| crystal | space group | theory | remark | result | lab value |
|---|---|---|---|---|---|
| CsUTe6 | Pnma, orthorhombic | r²SCAN+rVV10 | - | energy above hull 0.0 meV/atom; cohesive energy 3.44 eV/atom; density 6.39 g/cm³; formation energy with spin-orbit coupling -0.712 eV/atom | - |
| CsLaTiS4 | P21/m | r²SCAN+rVV10 | - | energy above hull 9 meV/atom; cohesive energy 5.12 eV/atom; density 3.61 g/cm³ | - |
| Ag2Pd(SO4)2 | P-1, triclinic | r²SCAN | - | energy above hull 0.0 meV/atom; cohesive energy 3.99 eV/atom; density 4.62 g/cm³ | - |
| Fr2SCl6 | Fm-3m, cubic | r²SCAN+rVV10 | - | energy above hull 0.0 meV/atom; density 4.20 g/cm³; formation energy with spin-orbit coupling -1.278 eV/atom | - |
| BaNdCuO2(BO3) | P4bm, tetragonal | r²SCAN | 4f levels left out | energy above hull 0.0 meV/atom; density 6.34 g/cm³; net moment without 4f moments 0.00 μB per formula unit | - |
| S | P212121, orthorhombic | r²SCAN+rVV10 | - | energy above hull 29 meV/atom; cohesive energy 3.05 eV/atom; density 2.17 g/cm³ | S (Fddd): cohesive energy = 2.85 eV per atom (0 K); S (rhombic α, Fddd): density = 2.07 g/cm³ (293 K) |
| Bi2MgMnS4Br2 | C2/m, monoclinic | r²SCAN | - | energy above hull 0.0 meV/atom; cohesive energy 3.36 eV/atom; density 5.45 g/cm³; formation energy with spin-orbit coupling -0.905 eV/atom | - |
| Na2H4TeO6 | C2/c | r²SCAN+rVV10 | - | energy above hull 0.0 meV/atom; cohesive energy 3.79 eV/atom; density 3.48 g/cm³; formation energy with spin-orbit coupling -1.379 eV/atom | - |
| KBa2NpS5 | Immm, orthorhombic | r²SCAN+rVV10 | - | energy above hull 119 meV/atom; cohesive energy 4.75 eV/atom; density 4.18 g/cm³; formation energy with spin-orbit coupling -1.911 eV/atom | - |
| KTlGeSe3 | C2/m, monoclinic | r²SCAN+rVV10 | - | energy above hull 0.0 meV/atom; cohesive energy 3.30 eV/atom; density 5.09 g/cm³; formation energy with spin-orbit coupling -0.700 eV/atom | - |
| SrAlPuO6 | P-31c, trigonal | r²SCAN+U | - | energy above hull 128 meV/atom; density 5.99 g/cm³ | - |
| GdO(OH) | P21/m, monoclinic | r²SCAN | - | energy above hull 0.0 meV/atom; cohesive energy 5.79 eV/atom; density 6.81 g/cm³ | - |
| TlRu(PO4)2 | R-3, rhombohedral | r²SCAN | - | energy above hull 26 meV/atom; cohesive energy 4.96 eV/atom; density 4.82 g/cm³; formation energy with spin-orbit coupling -1.783 eV/atom | - |
| delafossite CuCoO2 | R-3m | r²SCAN+U | One compound that might be among its lowest competing phases, Cu5Co19O32 (structure by analogy, space group R3m, with 56 atoms in its primitive cell), went uncalculated, so the energy above the hull may be too low | energy above hull 0.0 meV/atom | - |
| CaMo2O4 | Pnma, orthorhombic | r²SCAN+U | - | energy above hull 0.0 meV/atom; density 5.89 g/cm³ | - |
| Sr3UO6 | P21/c, monoclinic | r²SCAN | - | energy above hull 6 meV/atom; cohesive energy 6.14 eV/atom; density 6.13 g/cm³; formation energy with spin-orbit coupling -3.375 eV/atom | Sr3UO6 (P21): formation enthalpy = -3263.1 kJ/mol (298 K, from dissolution in 6.00 M HNO3, solution calorimetry) |
| RhP3O9 | Cc, monoclinic | r²SCAN | - | energy above hull 18 meV/atom; cohesive energy 5.16 eV/atom; density 3.56 g/cm³ | - |
| SrNiIO6 | C2 | r²SCAN | - | energy above hull 0.0 meV/atom; cohesive energy 4.07 eV/atom; density 5.07 g/cm³; formation energy with spin-orbit coupling -1.306 eV/atom | - |
| Li4Fe2Ti3V3O16 | P1, triclinic | r²SCAN+U | - | energy above hull 37 meV/atom; density 4.06 g/cm³ | - |
| Tl3CeBi2S6 | C2/m | r²SCAN+rVV10 | - | energy above hull 0.0 meV/atom; cohesive energy 3.81 eV/atom; density 6.94 g/cm³; formation energy with spin-orbit coupling -0.801 eV/atom | - |
| Na3U2VSe6 | C2/m, monoclinic | r²SCAN | - | energy above hull 12 meV/atom; cohesive energy 4.32 eV/atom; density 5.90 g/cm³; formation energy with spin-orbit coupling -1.479 eV/atom | - |
| RaBe2As2 | I4/mmm, tetragonal | r²SCAN | - | energy above hull 0.0 meV/atom; cohesive energy 3.68 eV/atom; density 6.33 g/cm³; formation energy with spin-orbit coupling -0.715 eV/atom | - |
| rhombohedral LaFeO3 | R-3c, rhombohedral | r²SCAN+U | - | energy above hull 6 meV/atom; density 6.63 g/cm³ | LaFeO3 (orthorhombic perovskite, Pbnm setting, Pnma): density = 6.656 g/cm³ (X-ray density) |
| C15H12AgN3O3S | P-1 | r²SCAN+rVV10 | - | energy above hull 347 meV/atom; cohesive energy 4.98 eV/atom; density 1.99 g/cm³ | - |